Crystal	Method	Remark	Result	experiment
crystalline tungsten gate on amorphous hafnium silicate, with 4.5 O/nm² at the interface	r2SCAN with HSE06 band edges	a learned potential made the glass; doubtful	p-type barrier height 3.994 eV	-
crystalline VWC2 on amorphous ZrO2 with 4.5 O/nm² between them	r2SCAN with HSE06 band edges	a learned potential made the glass; doubtful	p-type barrier height 3.819 eV	-
Tc₃Ti gate on amorphous zirconia	r2SCAN with HSE06 band edges	a learned potential made the glass; doubtful	p-type barrier height 3.829 eV	-
amorphous SiO2 on 4H-SiC(000-1)	r2SCAN with HSE06 band edges	a learned potential made the glass; this method missed its lab check	VBO (4H-SiC − SiO₂) 1.95 eV; barrier from the valence band of 4H-SiC to the conduction band of SiO₂ 4.62 eV	the interface of SiO2 with SiC (4H): valence band offset 2.9 eV (SiC's edge is the higher, (0001) face, internal photoemission)